| compound | symmetry | theory | shear modulus [GPa] | Young's modulus [GPa] | Poisson ratio | density [g/cm³] | hydrostatic bulk modulus [GPa] | universal anisotropy index |
|---|---|---|---|---|---|---|---|---|
| CeFeSi | P4/nmm | r2SCAN meta-GGA | 37.3 | 92.1 | 0.23 | 6.58 | 57.6 | 2.4 |